First-principles data

SevenNet-0 (machine-learned potential) run on IrAu5 (space group Cmmm) finished: incompressibility = 156 GPa
r2SCAN run on SrFeZnGeAs (space group P4/nmm) finished: net magnetic moment μ = 0.00 μB/atom
r2SCAN run on LaO(OH) (space group P2_1/m, no. 11) finished: convex hull distance ΔE_hull = 0.0 meV atom⁻¹, cohesive energy per atom = 5.76 eV/atom, theoretical density = 5.31 g cm⁻³ [experiment: density = 5360 kg/m³, or 5.36 g/cm³ (monoclinic)]
r2SCAN run on Mg6InSn (space group P-6m2, no. 187) finished: incompressibility = 46 GPa
r2SCAN+rVV10 run on InGa7Bi8 (space group F-43m) finished: modulus of elasticity in shear = 22 GPa, modulus of elasticity = 57 GPa
r2SCAN+rVV10 run on cubic GaN(100) with an AlN(10-10) overlayer, coincidence cell 2 finished: work per unit area to separate the interface into two free surfaces = 2.61 J m-2, shortest nearest-neighbour distance across the interface = 1.75 Å, interfacial dipole = 0.941 eV
r2SCAN run on Co2PdFe4 (space group I4mm), -1.6% biaxial strain in the (110) plane finished: atomic volume = 11.9 Å³ per atom
HSE06+SOC run on ZnSe/Ga0.0625Al0.9375As heterostructure, coherently strained to (110)-oriented Ga0.0625Al0.9375As (remark: this method failed a lab check: barrier for electrons) finished: ΔEc (second layer relative to the first layer) = 0.222 eV
r2SCAN+rVV10 run on CrGeS3 (space group P2_1/m, no. 11), 600 K finished: frequency at which the normalised accumulated lattice thermal conductivity reaches 50% = 71 cm⁻¹, frequency at which the normalised accumulated lattice thermal conductivity reaches 90% = 152 cm⁻¹
r2SCAN run on Y3ZrO6 (space group R-3, no. 148) finished: theoretical density = 5.20 g cm⁻³, energy relative to the most stable decomposition products = 88 meV atom⁻¹, cohesive energy per atom = 7.18 eV/atom
r2SCAN run on zircon (ZrSiO4) finished: electronic part of the relative permittivity at the r²SCAN level = 3.88 [experiment: electronic permittivity = 3.84 (zircon, at optical frequencies, approximate)]
r2SCAN+rVV10 run on YAuTe2 (space group Ima2, no. 46) finished: hole effective mass along the a axis = 0.21 m0, b-axis hole effective mass = 0.35 m0, hole effective mass along the c axis = 3.8 m0
PBEsol run on Ga6IrTeSe (space group P-62c, no. 190) finished: formation energy from the elements = -0.19 eV/atom
r2SCAN with hybrid band edges run on Si–amorphous Nd0.8Ti0.2O1.6 interface (remark: a learned potential made the glass; this method failed its lab check; 4f levels left out) finished: conduction-band offset ΔEc (insulator minus the semiconductor) = 1.681 eV, valence-band offset ΔEv (barrier for holes from the semiconductor into the insulator) = 2.363 eV
r2SCAN run on ZrTi2Ru3 (space group P4/mmm, no. 123) finished: C11 = 407 GPa, C12 = 107 GPa, C13 = 124 GPa, C33 = 405 GPa, C44 = 79.9 GPa, C66 = 80.0 GPa
HSE06+SOC run on SrCa3Ti4O12 (space group Pm, no. 6), holes finished: thermopower S with 1e+18 carriers/cm³ at 600 K = 831 μV/K, thermopower S with 1e+19 carriers/cm³ at 600 K = 633 μV/K, thermopower S with 1e+20 carriers/cm³ at 600 K = 436 μV/K, thermopower S with 1e+21 carriers/cm³ at 600 K = 245 μV/K
constrained RPA (on r2SCAN's bands without spin) run on Ca2BiCrO6 (space group Cmc2_1, no. 36), bands: r2scan finished: U_cRPA (frontier d bands) = 3.8 eV, constrained-RPA Hund's rule coupling in the frontier d manifold = 0.39 eV, U/W (cRPA, frontier d bands) = 19.69, ratio of the intersite electron-transfer energy cost to the hopping-induced orbital broadening = 14.83
HSE06 run on Na3Ca3InP4 (space group P63mc), (10-10) surface, ending in Ca over 2 Na, from the bulk band edges finished: E_vac − E_VBM = 2.76 eV
PBEsol+DMFT run on MoAl (space group Cmmm, no. 65) finished: largest local d moment surviving at long times in the paramagnet = 0.088 μB, largest equal-time local magnetic moment of any d shell = 1.728 μB, mass enhancement m*/m = 1.116
r2SCAN+SOC run on Hf2N2S (space group P-3m1, no. 164), holes finished: maximum S²σ/τ at 300 K = 2.8 ×10¹⁰ W/(m K² s), maximum S²σ/τ at 600 K = 8.5 ×10¹⁰ W/(m K² s), maximum S²σ/τ at 900 K = 18 ×10¹⁰ W/(m K² s)
r2SCAN run on MgAu5Al (space group P4/mmm) finished: formation energy from the elements = -0.32 eV/atom
PBEsol run on Pt2NiCu5 (space group C2/m) finished: mean distance d_avg of the 14 nearest atoms from the Pt site = 2.708 Å
r2SCAN run on SrZnF4 (space group P21/c) finished: modulus of elasticity in shear = 30.4 GPa, modulus of elasticity = 81.0 GPa, lateral contraction ratio ν = 0.33, theoretical density = 4.61 g cm⁻³, incompressibility K = 79.1 GPa, universal anisotropy index A^U = 0.84
r2SCAN+U run on FeTiB2O6 (space group P1, no. 1) finished: theoretical density = 3.51 g cm⁻³, energy relative to the most stable decomposition products = 62 meV atom⁻¹
r2SCAN+SOC run on Ba3Lu4O9 (space group R32, no. 155), electron carriers finished: maximum S²σ/τ at 300 K = 15 ×10¹⁰ W/(m K² s), maximum S²σ/τ at 600 K = 20 ×10¹⁰ W/(m K² s), maximum S²σ/τ at 900 K = 19 ×10¹⁰ W/(m K² s)
r2SCAN run on Au12Zn6Ge (space group R-3, no. 148) finished: atomic volume = 16.5 Å³ per atom
r2SCAN run on CaGd4O7 (space group P-1) finished: incompressibility = 132 GPa
r2SCAN run on Tl3ZrF7 (space group R3m, no. 160) finished: energy separation between the two highest valence bands = 0.17 eV
r2SCAN+U run on K2Co(NO2)2Cl2 (space group P-1, no. 2) finished: per-atom electron population of the occupied Cl(3p) states = 5.7, occupied Cl 3p band center relative to the valence band maximum = -1.87 eV, per-atom electron population of the occupied O(2p) states = 4.4, occupied O 2p band center relative to the valence band maximum = -4.29 eV
HSE06 run on Mo2Si (space group I4/mcm, no. 140), neutral O interstitial, supercell of 24 atoms finished: density of states within about 0.4 eV of the Fermi energy = 0.475 states/eV per atom
r2SCAN+rVV10 run on K4MnNp3Te8 (space group R-3m) finished: magnetic moment at the Mn site = 4.56 μB, magnetic moment at the Np site = 3.71 μB
r2SCAN+U run on Al4VO7 (space group Cmcm, no. 63), 600 K finished: intragranular κ_lat along the a axis (grain size 100 nm) = 5.0 W/m·K, lattice thermal conductivity κL of an individual 100 nm crystallite along the b axis = 5.0 W/m·K, phonon thermal conductivity in the c direction inside one 100 nm grain = 7.8 W/m·K